Calculated properties

[DFT-r2SCAN] YScIr (Pnma): maximum ρλ over the transport axes = 34.5 ×10⁻¹⁶ Ω m²
[DFT-r2SCAN] NbRu3P2 (Pmc2_1): maximum ρλ over the transport axes = 51.2 ×10⁻¹⁶ Ω m²